Simulation summary

* Al2Tl2Li4Se3S5 (space group P1, no. 1): DFT-PBEsol unit cell volume (16 atoms) 363.5 Å³